First-principles data

* Zr6PdIn (Pm-3): r²SCAN energy above hull 48 meV/atom, cohesive energy 5.36 eV/atom, states at Fermi level 1.09 per eV per atom, unenhanced Sommerfeld coefficient 20.48 mJ/(mol K²), density 7.46 g/cm³
* ZnAl3 (Pm-3m): r²SCAN energy above hull 41 meV/atom, cohesive energy 3.02 eV/atom, states at Fermi level 0.35 per eV per atom, unenhanced Sommerfeld coefficient 3.28 mJ/(mol K²), density 3.87 g/cm³
* Zr3TiIn (Cmcm): r²SCAN energy above hull 73 meV/atom, cohesive energy 5.00 eV/atom, states at Fermi level 0.95 per eV per atom, unenhanced Sommerfeld coefficient 11.20 mJ/(mol K²), density 6.69 g/cm³
* SrHf3As4 (P63/mmc): r²SCAN energy above hull 47 meV/atom, cohesive energy 5.24 eV/atom, states at Fermi level 0.29 per eV per atom, unenhanced Sommerfeld coefficient 5.44 mJ/(mol K²), density 8.73 g/cm³, formation energy with spin-orbit coupling -1.190 eV/atom